Calculated properties

When GeP3 (R-3m, no. 166) is calculated with r²SCAN, the EFG Vzz (Ge) is 0.58 ×10²¹ V/m², the EFG asymmetry parameter η at the Ge site is 0.00, the abs(CQ) for Ge is 2.73 MHz, the highest zero-field quadrupole resonance frequency of the Ge nuclei is 0.455 MHz, the EFG Vzz (P) is 3.50 ×10²¹ V/m² and the EFG asymmetry parameter η at the P site is 0.68.

When Ba2H6Ru (Fm-3m, no. 225) is calculated with r²SCAN, the EFG Vzz (Ba) is 0.00 ×10²¹ V/m², the EFG Vzz (Ru) is 0.00 ×10²¹ V/m², the EFG Vzz (H) is 0.84 ×10²¹ V/m², the EFG asymmetry parameter η at the H site is 0.00, the abs(CQ) for H is 0.058 MHz and the highest zero-field quadrupole resonance frequency of the H nuclei is 0.044 MHz.

We ran r²SCAN on Ni2RhZn (Cmmm) and found that its EFG Vzz (Zn) is 3.45 ×10²¹ V/m², its EFG asymmetry parameter η at the Zn site is 0.89, its abs(CQ) for Zn is 10.2 MHz and its highest zero-field quadrupole resonance frequency of the Zn nuclei is 2.74 MHz.

We ran r²SCAN on GaSi2Ti5 (I4/mcm, no. 140) and found that its EFG Vzz (Ga) is 0.92 ×10²¹ V/m², its EFG asymmetry parameter η at the Ga site is 0.00, its abs(CQ) for Ga is 3.80 MHz, its highest zero-field quadrupole resonance frequency of the Ga nuclei is 1.90 MHz, its EFG Vzz (Si) is 1.85 ×10²¹ V/m² and its EFG asymmetry parameter η at the Si site is 0.83.

We ran r2SCAN+rVV10 on La6S5Sn (C2/m, no. 12) and found that its EFG Vzz (Sn) is 0.86 ×10²¹ V/m² and its EFG asymmetry parameter η at the Sn site is 0.32.

When HfMgNi2 (P4/mmm, no. 123) is calculated with r²SCAN, the EFG Vzz (Mg) is -0.65 ×10²¹ V/m², the EFG asymmetry parameter η at the Mg site is 0.00, the abs(CQ) for Mg is 3.13 MHz, the highest zero-field quadrupole resonance frequency of the Mg nuclei is 0.939 MHz, the EFG Vzz (Hf) is 3.51 ×10²¹ V/m² and the EFG asymmetry parameter η at the Hf site is 0.00.

We ran r²SCAN on CuI3NaO9 (P-1, no. 2) and found that its EFG Vzz (Na) is 0.50 ×10²¹ V/m², its EFG asymmetry parameter η at the Na site is 0.97, its abs(CQ) for Na is 1.26 MHz and its highest zero-field quadrupole resonance frequency of the Na nuclei is 0.719 MHz.

When O6RhRuTa (P42nm, no. 102) is calculated with r²SCAN, the EFG Vzz (Rh) is -4.80 ×10²¹ V/m², the EFG asymmetry parameter η at the Rh site is 0.17, the EFG Vzz (Ru) is 13.0 ×10²¹ V/m², the EFG asymmetry parameter η at the Ru site is 0.21, the abs(CQ) for Ru is 144 MHz and the highest zero-field quadrupole resonance frequency of the Ru nuclei is 42.9 MHz.

When Li5O4Sc (P2/m, no. 10) is calculated with r²SCAN, the EFG Vzz (Sc) is -3.26 ×10²¹ V/m², the EFG asymmetry parameter η at the Sc site is 0.56, the abs(CQ) for Sc is 17.3 MHz and the highest zero-field quadrupole resonance frequency of the Sc nuclei is 3.60 MHz.

When NiCu4Au (C2/m) is calculated with r²SCAN, the EFG Vzz (Ni) is -0.99 ×10²¹ V/m², the EFG asymmetry parameter η at the Ni site is 0.32, the abs(CQ) for Ni is 3.87 MHz and the highest zero-field quadrupole resonance frequency of the Ni nuclei is 1.97 MHz.

We ran r²SCAN on Au8CaGa2 (C2/m, no. 12) and found that its EFG Vzz (Ca) is -2.72 ×10²¹ V/m², its EFG asymmetry parameter η at the Ca site is 0.98, its abs(CQ) for Ca is 2.69 MHz, its highest zero-field quadrupole resonance frequency of the Ca nuclei is 0.516 MHz, its EFG Vzz (Ga) is -4.95 ×10²¹ V/m² and its EFG asymmetry parameter η at the Ga site is 0.48.

We ran r2SCAN+rVV10 on AlHg2KSe4 (I222, no. 23) and found that its EFG Vzz (K) is 0.63 ×10²¹ V/m², its EFG asymmetry parameter η at the K site is 0.24, its abs(CQ) for K is 0.923 MHz, its highest zero-field quadrupole resonance frequency of the K nuclei is 0.466 MHz, its EFG Vzz (Al) is -0.28 ×10²¹ V/m² and its EFG asymmetry parameter η at the Al site is 0.94.

We ran r2SCAN+rVV10 on F5V (P212121, no. 19) and found that its EFG Vzz (V) is -8.20 ×10²¹ V/m², its EFG asymmetry parameter η at the V site is 0.29, its abs(CQ) for V is 10.3 MHz and its highest zero-field quadrupole resonance frequency of the V nuclei is 2.19 MHz.

We ran r²SCAN on GaPdZr4 (I422, no. 97) and found that its EFG Vzz (Zr) is -6.47 ×10²¹ V/m², its EFG asymmetry parameter η at the Zr site is 0.54, its abs(CQ) for Zr is 27.5 MHz, its highest zero-field quadrupole resonance frequency of the Zr nuclei is 7.86 MHz, its EFG Vzz (Pd) is -2.67 ×10²¹ V/m² and its EFG asymmetry parameter η at the Pd site is 0.00.

When As2La2Ni (P63/mmc, no. 194) is calculated with r²SCAN, the EFG Vzz (La) is -2.13 ×10²¹ V/m², the EFG asymmetry parameter η at the La site is 0.00, the abs(CQ) for La is 10.6 MHz, the highest zero-field quadrupole resonance frequency of the La nuclei is 2.27 MHz, the EFG Vzz (Ni) is 5.96 ×10²¹ V/m² and the EFG asymmetry parameter η at the Ni site is 0.00.

When AuGaLaMg2 (I4mm, no. 107) is calculated with r²SCAN, the EFG Vzz (La) is 11.8 ×10²¹ V/m², the EFG asymmetry parameter η at the La site is 0.00, the abs(CQ) for La is 58.7 MHz, the highest zero-field quadrupole resonance frequency of the La nuclei is 12.6 MHz, the EFG Vzz (Mg) is 0.46 ×10²¹ V/m² and the EFG asymmetry parameter η at the Mg site is 0.64.

We ran r2SCAN+U on Mg2MoNa3O6 (C2/m, no. 12) and found that its EFG Vzz (Mg) is 0.66 ×10²¹ V/m², its EFG asymmetry parameter η at the Mg site is 0.81, its abs(CQ) for Mg is 3.19 MHz, its highest zero-field quadrupole resonance frequency of the Mg nuclei is 0.870 MHz, its EFG Vzz (Mo) is 6.89 ×10²¹ V/m² and its EFG asymmetry parameter η at the Mo site is 0.33.

When FMnO (C2/m, no. 12) is calculated with r2SCAN+U, the EFG Vzz (O) is -8.71 ×10²¹ V/m², the EFG asymmetry parameter η at the O site is 0.30, the abs(CQ) for O is 5.39 MHz, the highest zero-field quadrupole resonance frequency of the O nuclei is 1.59 MHz, the EFG Vzz (F) is -8.95 ×10²¹ V/m² and the EFG asymmetry parameter η at the F site is 0.69.

We ran r2SCAN+rVV10 on AuRb3Te (P21/m, no. 11) and found that its EFG Vzz (Te) is -5.18 ×10²¹ V/m² and its EFG asymmetry parameter η at the Te site is 0.93.

When FeNiSe2 (P-4m2, no. 115) is calculated with r2SCAN+rVV10, the EFG Vzz (Se) is 8.73 ×10²¹ V/m² and the EFG asymmetry parameter η at the Se site is 0.65.

When Al3FeYb2 (R-3m, no. 166) is calculated with r²SCAN, the EFG Vzz (Fe) is -1.08 ×10²¹ V/m², the EFG asymmetry parameter η at the Fe site is 0.00, the EFG Vzz (Al) is -1.49 ×10²¹ V/m², the EFG asymmetry parameter η at the Al site is 0.68, the abs(CQ) for Al is 5.27 MHz and the highest zero-field quadrupole resonance frequency of the Al nuclei is 1.47 MHz.

We ran r2SCAN+rVV10 on AgK3Pu2Se6 (C2/m, no. 12) and found that its EFG Vzz (Ag) is 1.94 ×10²¹ V/m² and its EFG asymmetry parameter η at the Ag site is 0.16.

When Be2LiRh2 (P4/mbm, no. 127) is calculated with r²SCAN, the EFG Vzz (Li) is 0.03 ×10²¹ V/m², the EFG Vzz (Rh) is -3.02 ×10²¹ V/m², the EFG asymmetry parameter η at the Rh site is 0.92, the EFG Vzz (Be) is 0.07 ×10²¹ V/m², the EFG asymmetry parameter η at the Be site is 0.04 and the abs(CQ) for Be is 0.089 MHz.

When Cl5LiMnRb2 (Cmc21, no. 36) is calculated with r2SCAN+U+rVV10, the EFG Vzz (Li) is 0.101 ×10²¹ V/m², the EFG asymmetry parameter η at the Li site is 0.88, the abs(CQ) for Li is 0.098 MHz, the highest zero-field quadrupole resonance frequency of the Li nuclei is 0.055 MHz, the EFG Vzz (Mn) is -1.86 ×10²¹ V/m² and the EFG asymmetry parameter η at the Mn site is 0.62.

When NaGd2RuO6 (P21/c) is calculated with r²SCAN, the EFG Vzz (Na) is 0.51 ×10²¹ V/m², the EFG asymmetry parameter η at the Na site is 0.70, the abs(CQ) for Na is 1.28 MHz, the highest zero-field quadrupole resonance frequency of the Na nuclei is 0.690 MHz, the EFG Vzz (Gd) is -18.1 ×10²¹ V/m² and the EFG asymmetry parameter η at the Gd site is 0.77.

When ClF6ReTl3 (P4/mbm, no. 127) is calculated with r²SCAN, the EFG Vzz (Re) is 3.86 ×10²¹ V/m², the EFG asymmetry parameter η at the Re site is 0.17, the abs(CQ) for Re is 181 MHz, the highest zero-field quadrupole resonance frequency of the Re nuclei is 54.0 MHz, the EFG Vzz (Cl) is 0.96 ×10²¹ V/m² and the EFG asymmetry parameter η at the Cl site is 0.00.

We ran r2SCAN+rVV10 on CuIn2MgTe4 (I-42m, no. 121) and found that its EFG Vzz (Cu) is -0.04 ×10²¹ V/m², its EFG Vzz (Mg) is 0.70 ×10²¹ V/m², its EFG asymmetry parameter η at the Mg site is 0.00, its abs(CQ) for Mg is 3.35 MHz, its highest zero-field quadrupole resonance frequency of the Mg nuclei is 1.00 MHz and its EFG Vzz (In) is -1.46 ×10²¹ V/m².

We ran r²SCAN on Pd2ScZn2Zr (P-3m1, no. 164) and found that its EFG Vzz (Sc) is 1.05 ×10²¹ V/m², its EFG asymmetry parameter η at the Sc site is 0.00, its abs(CQ) for Sc is 5.58 MHz, its highest zero-field quadrupole resonance frequency of the Sc nuclei is 1.20 MHz, its EFG Vzz (Zr) is 3.53 ×10²¹ V/m² and its EFG asymmetry parameter η at the Zr site is 0.00.

We ran r2SCAN+U+rVV10 on Co3H4O9Si2 (P31m, no. 157) and found that its EFG Vzz (Co) is -10.9 ×10²¹ V/m², its EFG asymmetry parameter η at the Co site is 0.32, its abs(CQ) for Co is 111 MHz, its highest zero-field quadrupole resonance frequency of the Co nuclei is 23.5 MHz, its EFG Vzz (Si) is -1.94 ×10²¹ V/m² and its EFG asymmetry parameter η at the Si site is 0.00.

We ran r²SCAN on Gd2O4Sr (Fd-3m, no. 227) and found that its EFG Vzz (Sr) is 0.00 ×10²¹ V/m², its EFG Vzz (Gd) is -17.0 ×10²¹ V/m², its EFG asymmetry parameter η at the Gd site is 0.00, its abs(CQ) for Gd is 521 MHz, its highest zero-field quadrupole resonance frequency of the Gd nuclei is 261 MHz and its EFG Vzz (O) is -1.11 ×10²¹ V/m².

When CaCuLaNi (Amm2, no. 38) is calculated with r²SCAN, the EFG Vzz (Ca) is -0.37 ×10²¹ V/m², the EFG asymmetry parameter η at the Ca site is 0.07, the abs(CQ) for Ca is 0.368 MHz, the highest zero-field quadrupole resonance frequency of the Ca nuclei is 0.079 MHz, the EFG Vzz (La) is -4.17 ×10²¹ V/m² and the EFG asymmetry parameter η at the La site is 0.46.

When F6FrTiV (Imma, no. 74) is calculated with r2SCAN+U, the EFG Vzz (Fr) is -3.83 ×10²¹ V/m², the EFG asymmetry parameter η at the Fr site is 0.66, the EFG Vzz (Ti) is 6.86 ×10²¹ V/m², the EFG asymmetry parameter η at the Ti site is 0.94, the abs(CQ) for Ti is 41.0 MHz and the highest zero-field quadrupole resonance frequency of the Ti nuclei is 7.94 MHz.